Simulation summary

Q: What does DFT (PBEsol) give for Ta4Pt (I4/m)?
A: The volume of the conventional unit cell (Z = 2) is 170.6 Å³.

Q: What does hybrid DFT (HSE06) give for CoIn2 (Fm-3m) (remark: doubtful: a missing or small moment may come from starting with too little spin, or none)?
A: The cell volume (Z = 4) is 230.8 Å³ and the volume per atom is 19.23 Å³.

Task: estimate the DFT (PBE) result for SrRuO₃ (SRO) (I4/mcm).
Answer: unit cell volume 247.7 Å³ and number of formula units Z 4

Q: What does DFT (r2SCAN) give for Y₃HfN₄ (C2/m)?
A: The volume of the unit cell is 219.0 Å³, the number of formula units Z is 2 and the volume per atom is 13.69 Å³.

Q: What does DFT (r2SCAN) give for HfTa3C2 (P-3m1)?
A: The volume of the conventional unit cell (12 atoms) is 172.3 Å³.

Q: What does DFT (r2SCAN) give for BaZnAs₂O₅ (P-1)?
A: The volume of the unit cell (18 atoms) is 300.6 Å³.

Q: What does DFT (PBEsol) give for Fe (iron) (Fm-3m) (remark: doubtful)?
A: The cell volume (4 atoms) is 39.40 Å³ and the volume per atom is 9.849 Å³.

Task: estimate the DFT-LDA result for Si (silicon).
Answer: cell volume (8 atoms) 159.6 Å³ and volume per atom 19.94 Å³

Q: What does MACE-MPA-0 (machine-learned potential) give for Ti₂Ru (P-3m1)?
A: The unit-cell volume (Z = 2) is 90.53 Å³.

Q: What does DFT (r2SCAN) give for GeSiO₄ (P2₁)?
A: The cell volume V is 184.7 Å³ and the number of formula units Z is 2.

Task: estimate the SOGGA result for In3BP3As (R3m).
Answer: unit cell volume (hexagonal axes) 534.4 Å³ and number of formula units Z 3

Q: What does DFT (r2SCAN) give for TmV₃O₉ (C2/c)?
A: The unit cell volume is 925.1 Å³ and the number of formula units Z is 4.

Q: What does DFT-LDA give for Ta3Ni (Pm-3n)?
A: The cell volume (Z = 2) is 125.4 Å³.

Task: estimate the r²SCAN+U result for Be₄Al₅V₃O₁₆ (Pmn2₁).
Answer: unit cell volume (56 atoms) 485.0 Å³

Q: What does MACE-MPA-0 (machine-learned potential) give for MnFeCo2Ni8 (Fmm2)?
A: The unit cell volume is 536.3 Å³ and the number of formula units Z is 4.

Task: estimate the DFT (r2SCAN) result for Ar₂LuInF₆ (Fm-3m).
Answer: conventional cell volume 620.4 Å³, number of atoms in the cell 40 and volume per atom 15.51 Å³

Task: estimate the rev-vdW-DF2 result for SnF₄ (tin(IV) fluoride) (I4/mmm).
Answer: unit cell volume (Z = 2) 133.6 Å³ and volume per atom 13.36 Å³

Q: What does DFT (PBE) give for MoPt (Pmma)?
A: The unit cell volume is 61.48 Å³ and the number of formula units Z is 2.

Q: What does DFT (PBEsol) give for Zn5Si (P-62m)?
A: The unit cell volume is 87.56 Å³, the number of formula units Z is 1 and the volume per atom is 14.59 Å³.

Q: What does DFT-LDA give for GaAl₂P₂As (Imm2)?
A: The cell volume (Z = 2) is 249.2 Å³ and the volume per atom is 20.76 Å³.

Q: What does DFT (r2SCAN) give for NiPt₅ (P-62m)?
A: The unit-cell volume (Z = 1) is 88.86 Å³.

Q: What does r²SCAN+D4 give for skippenite (Bi₂Se₂Te)?
A: The conventional cell volume (hexagonal axes) is 467.0 Å³ and the number of formula units Z is 3.

Task: estimate the r²SCAN+rVV10 result for AcAs (Fm-3m).
Answer: cell volume V 264.2 Å³, number of formula units Z 4 and volume per atom 33.03 Å³

Task: estimate the r²SCAN+U result for Cs₃VBr₂Cl₃ (Cmcm).
Answer: conventional cell volume (36 atoms) 1266 Å³

Q: What does r²SCAN+D3(BJ) give for GeSiC2 (P-6m2)?
A: The cell volume V (4 atoms) is 60.10 Å³ and the volume per atom is 15.02 Å³.

Task: estimate the PET-MAD-S 1.6 (machine-learned potential) result for PbZnSe₂ (R-3m).
Answer: volume of the unit cell (hexagonal axes, 12 atoms) 284.0 Å³ and volume per atom 23.67 Å³

Q: What does DFT-LDA give for MgNSe₃ (R-3)?
A: The conventional cell volume (hexagonal axes) is 588.2 Å³ and the number of atoms in the cell is 30.

Task: estimate the DFT (r2SCAN) result for CuAu-ordered InGaSb₂ (P-4m2).
Answer: unit cell volume 127.8 Å³, number of formula units Z 1 and volume per atom 31.96 Å³

Q: What does DFT (PBEsol) give for PbZn₂Te₃ (Imm2)?
A: The cell volume is 395.6 Å³, the number of atoms in the cell is 12 and the volume per atom is 32.97 Å³.

Q: What does r²SCAN+rVV10 give for Rb2BaSnTe4 (I-42m)?
A: The cell volume V is 625.6 Å³ and the number of formula units Z is 2.

Q: What does SCAN+rVV10 give for Sr₂TeI₂ (R-3m)?
A: The volume of the unit cell (hexagonal axes, 15 atoms) is 632.7 Å³ and the volume per atom is 42.18 Å³.

Q: What does DFT (r2SCAN) give for rock-salt PbSe (Fm-3m)?
A: The volume of the conventional unit cell (8 atoms) is 236.1 Å³ and the volume per atom is 29.52 Å³.